Computed values

With PBEsol+DMFT, we obtain for In$_2$CuPd$_2$ (space group C2/m) (at the lattice parameters of Au$_2$CuIn$_2$) a linear specific heat coefficient γ of 4.560 mJ/(mol K²).